Calculated properties

At the N12 level, PdAuCu₂ in R3m, No. 160 shows a density of electronic states g(E) within roughly 0.2 eV on either side of the Fermi level of 0.373 states/eV per atom and a mean Fermi speed of 7.856 10⁵ m/s.